Simulation summary

We ran r2SCAN+rVV10 with HSE06 band edges on Pm-3m NiAl(110) on Ia-3 La2O3(110) (remark: this method failed a lab check: a barrier's change between two metals on one substrate) and found that its n-SBH is 1.15 eV and its p-SBH is 3.76 eV.